Q: What does DFT-r2SCAN give for B1 FRb?
A: The average atomic basin volume of rubidium from Bader analysis is 26.4 Å³ and the average atomic basin volume of fluorine from Bader analysis is 18.3 Å³.